{"compound": "rhombohedral Pd3Se2", "space_group": "R32", "method": "r2SCAN", "worst-axis ρ0λ [×10⁻¹⁶ Ω m²]": 21.9}